{"formula": "TaIrCuIn", "sg": "F-43m, #216", "xc": "vdW-DF-C09", "G_VRH [GPa]": 37.87, "modulus of elasticity (Hill average) [GPa]": 107.5, "C11 [GPa]": 227.2, "C12 [GPa]": 217.4, "C44 [GPa]": 103.9}
{"formula": "RuGe", "sg": "P6/mmm, #191", "xc": "PET-OMat-S (machine-learned potential)", "G_VRH [GPa]": 65.69, "modulus of elasticity (Hill average) [GPa]": 174.4, "C11 [GPa]": 267.7, "C12 [GPa]": 201.2, "C13 [GPa]": 59.74, "C33 [GPa]": 343.8}
{"formula": "CsHSe", "sg": "Pm, #6", "xc": "r2SCAN+rVV10", "G_VRH [GPa]": 6.29, "modulus of elasticity (Hill average) [GPa]": 16.66, "Poisson's ratio (Voigt–Reuss–Hill average)": 0.324, "polycrystalline longitudinal sound velocity [km s⁻¹]": 2.415, "aggregate shear-wave velocity VS [km s⁻¹]": 1.232}
{"formula": "MnPd11", "sg": "Immm, #71", "xc": "PET-OMat-S (machine-learned potential)", "remark": "not the ground state", "G_VRH [GPa]": 45.97, "modulus of elasticity (Hill average) [GPa]": 124.0, "Poisson's ratio (Voigt–Reuss–Hill average)": 0.349, "polycrystalline longitudinal sound velocity [km s⁻¹]": 4.213, "aggregate shear-wave velocity VS [km s⁻¹]": 2.030, "Debye temperature from elastic wave velocities [K]": 274.3}
{"formula": "Hf2ZrTiN4", "sg": "Pmmm, #47", "xc": "MACE-MPA-0 (machine-learned potential)", "G_VRH [GPa]": 133.6, "modulus of elasticity (Hill average) [GPa]": 344.1, "Poisson's ratio (Voigt–Reuss–Hill average)": 0.288, "polycrystalline longitudinal sound velocity [km s⁻¹]": 6.665, "aggregate shear-wave velocity VS [km s⁻¹]": 3.636, "Debye temperature from elastic wave velocities [K]": 537.4}
{"formula": "Ba2Cd6BiSb", "sg": "Amm2, #38", "xc": "PET-OMat-S (machine-learned potential)", "G_VRH [GPa]": 14.82, "modulus of elasticity (Hill average) [GPa]": 38.90, "Poisson's ratio (Voigt–Reuss–Hill average)": 0.313, "polycrystalline longitudinal sound velocity [km s⁻¹]": 2.807, "aggregate shear-wave velocity VS [km s⁻¹]": 1.465, "Debye temperature from elastic wave velocities [K]": 155.7}
{"formula": "Al4InNPAs3", "sg": "Cm, #8", "xc": "PET-MAD-S 1.6 (machine-learned potential)", "G_VRH [GPa]": 46.34, "modulus of elasticity (Hill average) [GPa]": 116.4, "Poisson's ratio (Voigt–Reuss–Hill average)": 0.256, "empirically estimated Vickers hardness [GPa]": 6.998, "polycrystalline longitudinal sound velocity [km s⁻¹]": 5.949, "aggregate shear-wave velocity VS [km s⁻¹]": 3.406}
{"formula": "In2GaAl2Sb5", "sg": "I-4m2", "xc": "GGA-PBEsol", "G_VRH [GPa]": 25.57, "modulus of elasticity (Hill average) [GPa]": 65.26, "C11 [GPa]": 87.68, "C12 [GPa]": 21.35, "C13 [GPa]": 36.97}
{"formula": "MgZr4InC2", "sg": "P-6m2, #187", "xc": "PET-MAD-S 1.6 (machine-learned potential)", "remark": "doubtful: the cell is unstable against strain in DFT", "G_VRH [GPa]": 54.47, "modulus of elasticity (Hill average) [GPa]": 135.5, "C11 [GPa]": 199.1, "C12 [GPa]": 50.33, "C13 [GPa]": 39.86, "C33 [GPa]": 144.6}
{"formula": "Nb8AlCr3Mo4", "sg": "Pm-3m, #221", "xc": "MACE-MPA-0 (machine-learned potential)", "G_VRH [GPa]": 61.38, "modulus of elasticity (Hill average) [GPa]": 168.6, "C11 [GPa]": 367.0, "C12 [GPa]": 148.5, "C44 [GPa]": 40.87, "Poisson's ratio (Voigt–Reuss–Hill average)": 0.373}
{"formula": "Be3Zn3Se5Te", "sg": "P3m1, #156", "xc": "SevenNet-0 (machine-learned potential)", "G_VRH [GPa]": 24.89, "modulus of elasticity (Hill average) [GPa]": 65.97, "C11 [GPa]": 95.85, "C12 [GPa]": 46.68, "C13 [GPa]": 41.01, "C33 [GPa]": 118.9}
{"formula": "zinc-blende BeSe", "sg": "F-43m", "xc": "GGA-PBEsol", "G_VRH [GPa]": 53.81, "modulus of elasticity (Hill average) [GPa]": 131.9, "C11 [GPa]": 131.7, "C12 [GPa]": 54.27, "C44 [GPa]": 67.09, "highest Gamma-point phonon wavenumber of the calculated cell [cm^-1]": 611.9}